DFT-r2SCAN run on Sr2Zn7Ga (#115) finished: real part of the dielectric constant at a wavelength of 633 nm = -15, imaginary part of the dielectric function at 633 nm = 19
DFT-r2SCAN run on Ta6MnGa (#200) finished: nearest-neighbour Ta–Ta distance = 2.54 Å, shortest Ta–Mn distance = 2.87 Å, shortest Ta–Ga distance = 2.88 Å